## TaRuCoGa in P4/nmm
HSE06 hybrid DFT results
remark: doubtful: it includes the strain energy of another functional's geometry
relative energy vs. F-43m ordering: 114.8 meV atom⁻¹